First-principles data

[r²SCAN with spin-orbit coupling, self-consistent] Co3Al2B2 in Cmmm, no. 65: magnetic anisotropy constant K (r²SCAN, self-consistent) = 0.16 MJ/m³, magnetocrystalline anisotropy energy per magnetic site in r2SCAN with self-consistent spin-orbit coupling = 0.023 meV
[r2SCAN] zinc blende BeS in F-43m, no. 216: mean sound velocity (Debye average) = 5.98 km s⁻¹, longitudinal sound velocity along the fastest direction = 9.51 km s⁻¹, minimum sound velocity over all directions = 4.62 km s⁻¹, longitudinal acoustic impedance of the polycrystalline aggregate = 21.2 MRayl, Cahill minimum thermal conductivity κ_min at 300 K = 1.36 W m-1 K-1
[r2SCAN] BaIn(BF4)F2 in P1, no. 1 (remark: signs depend on the cell's orientation): r42 = 0.98 pm/V, r62 = -0.90 pm/V, r11 = -0.89 pm/V, r13 = -0.64 pm/V, r61 = 0.51 pm/V, r23 = -0.38 pm/V
[r²SCAN+rVV10] CsAgZn2Cl6 in C2/c, no. 15: Vzz(Cs) = 4.42 ×10²¹ V/m², electric field gradient asymmetry η at the cesium nucleus = 0.78, Cs NQCC (absolute value) = 0.367 MHz, highest Cs NQR frequency = 0.073 MHz, Vzz(Ag) = -2.85 ×10²¹ V/m², electric field gradient asymmetry η at the silver nucleus = 0.21